[r2SCAN+U] MnOF (#166): shortest Mn–O distance = 1.83 Å, shortest Mn–F distance = 1.96 Å
[DFT-r2SCAN] MnGeOTe (#11): shortest Ge–O distance = 1.88 Å, shortest Mn–Ge distance = 2.78 Å, shortest Mn–Te distance = 2.80 Å
[DFT-r2SCAN] Re₄Si₇ (#8): shortest Re–Si distance = 2.39 Å
[DFT-r2SCAN] SrCu₆Si₄ (#187): shortest Cu–Si distance = 2.40 Å, shortest Sr–Si distance = 3.11 Å
[DFT-r2SCAN] NiIr₃ (#47): NN Ir–Ir separation = 2.59 Å, shortest Ni–Ir distance = 2.64 Å
[r2SCAN+rVV10] C14H22N2NiO4S4 (P-1): shortest N–H distance = 1.03 Å, shortest H–C distance = 1.09 Å, shortest C–O distance = 1.23 Å, shortest C–S distance = 1.72 Å, shortest Ni–S distance = 2.16 Å
[r2SCAN+rVV10] La₆Bi₃As₂Se (#12): shortest La–As distance = 3.08 Å, shortest La–Se distance = 3.15 Å, shortest La–Bi distance = 3.24 Å
[DFT-r2SCAN] K₂HoWO₄(PO₄) (#73): shortest P–O distance = 1.53 Å, shortest W–O distance = 1.77 Å, shortest Ho–O distance = 2.26 Å, shortest K–O distance = 2.68 Å
[DFT-r2SCAN] CaPdTe (P63/mmc): shortest Pd–Te distance = 2.64 Å, shortest Ca–Pd distance = 3.31 Å
[DFT-r2SCAN] MgCuAu₄Zn₂ (#166): shortest Cu–Au distance = 2.64 Å, shortest Au–Zn distance = 2.69 Å, shortest Mg–Au distance = 2.76 Å
[r2SCAN+rVV10] Na₃InCl₆ (#163): shortest In–Cl distance = 2.53 Å, shortest Na–Cl distance = 2.73 Å
[DFT-r2SCAN] CrV₃S₆ (#1): shortest V–S distance = 2.34 Å, shortest Cr–S distance = 2.37 Å